| Crystal | Symmetry | System | Method | Remark | Average electron effective mass [m₀] |
|---|---|---|---|---|---|
| C28H14Cl2N4 | P-1 | - | r²SCAN+rVV10 | - | 1.10 |
| BaSr2Mg3O6 | C2 | +1.5% shear strain between [100] and [010] | PBEsol | - | 0.39 |
| K$_2$PtBr$_6$ (dipotassium hexabromoplatinate) | C2/m | - | r²SCAN+rVV10 | - | 0.60 |
| SrCaPd2O6 | Amm2 | - | TASK | doubtful | 1.29 |
| rhombohedral Na3CoSc3O8 | R-3m | - | r²SCAN+U | - | 1.70 |
| CaN$_2$Zr | R-3m | - | r2SCAN | - | 0.32 |
| MgZn4STe4 | I-4 | - | r2SCAN | - | 0.14 |
| C$_{10}$H$_{12}$N$_2$ | P2$_1$/c | at 0.5 GPa | PBEsol+D3(BJ) | - | 1.43 |